Calculated properties

With r2SCAN meta-GGA, we obtain for LiY2Si2 (P4/mbm, No. 127) a ρλ along the worst axis of 30.6 ×10⁻¹⁶ Ω m² and a current spin polarisation P of 8 %.
Calculations on ScZrPd2 (Cmcm) with r2SCAN meta-GGA yield a ρλ along the worst axis of 20.6 ×10⁻¹⁶ Ω m².